According to r2SCAN meta-GGA, SrBiO2F (space group No. 11) has a unit-cell volume of 189.1 Å³ and a number of formula units Z of 2.
According to GGA-PBEsol, Ni3CuGe3Si (space group No. 6) has a unit cell volume (Z = 1) of 105.4 Å³ and a volume per atom of 13.17 Å³.
At the PET-OMAD-S (machine-learned potential) level, LaBe (space group No. 221) shows a unit-cell volume of 44.09 Å³ and a number of atoms in the cell of 2.
At the r²SCAN+U level, Sr2Mn2O5 (space group No. 55) shows a conventional cell volume of 226.8 Å³ and a number of atoms in the cell of 18.
According to MACE-MPA-0 (machine-learned potential), Nb2S5 (space group No. 5) has a volume of the conventional unit cell of 378.1 Å³ and a number of atoms in the cell of 14.
According to GGA-PBE, B1 ScN has a cell volume V of 92.22 Å³ and a number of atoms in the cell of 8.
At the vdW-DF3-opt2 level, SnMoS2Se2 (space group P-6m2) shows a cell volume V of 127.5 Å³, a number of atoms in the cell of 6 and a volume per atom of 21.26 Å³.
According to HSE06 hybrid DFT, AgSbS (space group No. 12) has a unit-cell volume (12 atoms) of 306.7 Å³.
At the GGA-PBEsol level, Pb2Zn3SeTe4 (space group I4mm) shows a conventional cell volume of 536.6 Å³ and a number of formula units Z of 2.
According to PET-MAD-S 1.6 (machine-learned potential), BaSrAu2P2 (space group No. 119) has a volume of the conventional unit cell (12 atoms) of 294.8 Å³.
According to PET-OMat-S (machine-learned potential), Ti4Ir2Ru (space group No. 2) has a volume of the unit cell of 210.2 Å³ and a number of formula units Z of 2.
At the revPBE level, K5NCl2 (space group P4/mmm) shows a unit-cell volume (8 atoms) of 278.4 Å³.